Calculated properties

Within GGA-PBEsol, delta-YH2 (Fm-3m) is found to have a unit cell volume of 136.8 Å³ and a number of formula units Z of 4. Within AM05, TiNb2CoCu6 (P4mm, #99) is found to have a volume of the unit cell (Z = 1) of 129.1 Å³. SrZnNBr (R-3m, #166) was studied in GGA-PBEsol, where its unit cell volume (hexagonal axes, Z = 6) equals 438.5 Å³. Within r²SCAN, thorium mononitride (ThN) (P63/mmc, #194) is found to have a cell volume of 69.80 Å³ and a number of formula units Z of 2. Within r²SCAN, CdHgZn2Te2Se2 (P2, #3) is found to have a unit-cell volume of 229.8 Å³ and a number of formula units Z of 1. Sr3SnHfTiO9 (Amm2, #38) was studied in GGA-PBEsol, where its conventional cell volume equals 390.5 Å³ and its number of formula units Z equals 2. Within r2SCAN+rVV10, In3AsSe2 (P3m1, #156) is found to have a volume of the conventional unit cell of 174.6 Å³, a number of atoms in the cell of 6 and a volume per atom of 29.10 Å³. scheelite-type lutetium arsenate was studied in GGA-PBEsol, where its cell volume V equals 266.9 Å³, its number of formula units Z equals 4 and its volume per atom equals 11.12 Å³. Within SevenNet-0 (machine-learned potential), Zr6CuZn (Pm-3, #200) is found to have a unit-cell volume (8 atoms) of 165.6 Å³. Within GFN1-xTB (tight binding), Nb8Cu (I4/mmm, #139) is found to have a unit-cell volume (Z = 2) of 333.5 Å³ and a volume per atom of 18.53 Å³. TiCo2Be (P4/mmm, #123) was studied in r²SCAN, where its conventional cell volume equals 43.88 Å³ and its number of atoms in the cell equals 4. Sr3AlO4F (I4/mcm, #140) was studied in r2SCAN+rVV10, where its volume of the conventional unit cell (Z = 4) equals 502.9 Å³ and its volume per atom equals 13.97 Å³.